First-principles data

* NaSmUO5 (space group P21/c): r2SCAN meta-GGA theoretical density 7.14 g/cm^3
* amorphous Ge21S79: r²SCAN+rVV10 (remark: a learned potential made the glass) density (d) 2.438 g/cm^3, Young's modulus 10.398 GPa, average number of nearest neighbors per atom 2.420, bond length (mean) 2.183 angstrom, formation energy E<sub>f</sub> -0.154 eV atom⁻¹
* Sc<sub>2</sub>SbS<sub>5</sub> (space group C2/m): r²SCAN+rVV10 theoretical density 3.34 g/cm^3, energy relative to competing phases 84 meV per atom, crystal binding energy relative to isolated atoms 4.73 eV atom⁻¹
* LaThH4 (space group P4/mmm): r2SCAN meta-GGA theoretical density 7.24 g/cm^3, energy relative to competing phases -5 meV per atom, crystal binding energy relative to isolated atoms 3.87 eV atom⁻¹, Fermi-level density of states 0.24 per eV per atom
* 33.5ZnO–15.6In<sub>2</sub>O<sub>3</sub>–26.6GeO<sub>2</sub>–24.3SnO<sub>2</sub> glass (mol%): r²SCAN+rVV10 (remark: a learned potential made the glass) density (d) 5.984 g/cm^3, Young's modulus 102.894 GPa, ⟨CN_cation⟩ 5.044, bond length (mean) 2.015 angstrom, formation energy E<sub>f</sub> -1.731 eV atom⁻¹
* ReGa<sub>5</sub> (space group Cmce): r2SCAN meta-GGA theoretical density 8.25 g/cm^3
* MnNbPt2 (space group P4/mmm): r2SCAN meta-GGA theoretical density 14.67 g/cm^3, average distance from each atom to its closest neighbor 2.771 angstrom, lattice parameter a 3.918 angstrom, lattice parameter c 3.966 angstrom, mean distance between the manganese site and the 12 closest atoms 2.782 angstrom
* SnSbTe (space group P-3m1): r²SCAN+rVV10 theoretical density 6.28 g/cm^3, energy relative to competing phases 13 meV per atom, crystal binding energy relative to isolated atoms 3.10 eV atom⁻¹, Fermi-level density of states 0.03 per eV per atom
* La<sub>2</sub>Pt<sub>4</sub>Ge<sub>3</sub>As (space group P-4m2): r2SCAN meta-GGA theoretical density 11.4 g/cm^3
* Ti3Sb (space group I4/mcm): r2SCAN meta-GGA theoretical density 6.05 g/cm^3, energy relative to competing phases 78 meV per atom, crystal binding energy relative to isolated atoms 4.52 eV atom⁻¹, Fermi-level density of states 0.72 per eV per atom
* ErCu3S3 (space group R-3): HSE06 hybrid DFT theoretical density 6.13 g/cm^3, energy relative to competing phases -11 meV per atom; vs measured: ErCu3S3 (trigonal, P-3): density 6.2 g/cm³ (direct density measurement)
* Mn<sub>2</sub>PtPd (space group P4/mmm): r2SCAN meta-GGA (remark: not the ground state) theoretical density 11.37 g/cm^3, average distance from each atom to its closest neighbor 2.702 angstrom, lattice parameter a 4.213 angstrom, lattice parameter c 3.384 angstrom, mean distance between the manganese site and the 12 closest atoms 2.794 angstrom
* Cs2NiO2 (space group I4/mmm): r²SCAN+U theoretical density 4.50 g/cm^3, energy relative to competing phases -33 meV per atom
* AgInSnSe<sub>4</sub> (space group I-4): r²SCAN+rVV10 theoretical density 5.59 g/cm^3, energy relative to competing phases 5 meV per atom, crystal binding energy relative to isolated atoms 3.32 eV atom⁻¹
* TaWZr<sub>2</sub>C<sub>4</sub> (space group R-3m): r2SCAN meta-GGA theoretical density 10.51 g/cm^3, average distance from each atom to its closest neighbor 2.249 angstrom, lattice parameter a 3.212 angstrom, lattice parameter c 31.60 angstrom, mean distance between the tantalum site and the 6 closest atoms 2.243 angstrom
* Cu<sub>2</sub>SiTe<sub>3</sub> (space group Pnma): r²SCAN+rVV10 theoretical density 5.83 g/cm^3, energy relative to competing phases 75 meV per atom, crystal binding energy relative to isolated atoms 3.47 eV atom⁻¹; vs measured: Cu2SiTe3 (cubic or tetragonal): density 5.47 g/cm³ (300 K)